DFT results

- MnCr2Se4 (C2/m): DFT (PBEsol) (remark: other calculations of this phase find no net moment) net magnetic moment 1.15 μB/formula unit
- Fe12Ir2AlSn (P2/m): DFT (PBEsol) (remark: another spin order may be lower) total magnetic moment 29.16 μB/formula unit
- Sr3PbSe4 (Cmcm): r²SCAN+rVV10 magnetic moment 0.00 μB per formula unit
- normal spinel MnGa2O4: RPBE (remark: not the ground state) magnetic moment 5.00 μB/formula unit
- MnWCl5 (P-6): r²SCAN+U magnetic moment per formula unit 0.00 μB
- Ni3CuBe2Si2 (P-4m2): r2SCAN meta-GGA total spin moment 0.00 μB/formula unit
- Zr5Fe24 (I-43m): r2SCAN meta-GGA total spin moment 57.37 μB per formula unit
- RbNa2CrH6 (Pnnm): r2SCAN meta-GGA magnetic moment 3.0 μB per formula unit
- Cs2PbF6 (Fm-3m): r2SCAN meta-GGA total magnetic moment 0.00 μB per formula unit
- MnCo2Ni2Al5 (R-3m): r2SCAN meta-GGA total spin moment 0.00 μB per formula unit
- CaPt2Ga2 (I4/mmm): DFT (PBEsol) magnetic moment per formula unit 0.00 μB
- BiAlTe (R-3m): r²SCAN+D4 net moment 0.00 μB per formula unit